Q: What does DFT (r2SCAN) give for CaCoRuB2 (I-4m2, #119)?
A: The wavelength of the reflectance dip is 440 nm and the minimum reflectance of the dip is 31 %.

Q: What does PET-OMat-S (machine-learned potential) give for HYSe2 (R3m, #160)?
A: The formation energy per atom is -0.79 eV/atom.

Task: estimate the hybrid DFT (HSE06) result for MgAl2TiO6 (R3, #146) (ε_[0001] = -3.6%, uniaxial).
Answer: calculated band gap 5.14 eV

Q: What does DFT (r2SCAN) give for Li2Sc2PaSe6 (C2/m)?
A: The effective DOS N_v (T = 300 K) is 1.3e+21 per cm³, the E(VB) − E(VB−1) in the spin channel of the valence-band maximum is 1.62 eV and the energy spacing ΔE between the α- and β-spin valence-band tops is 1.57 eV.